Formula; Space group; Theory; Volume per atom [A^3/atom]
SrAs; R-3m, rhombohedral; r2SCAN+rVV10; 31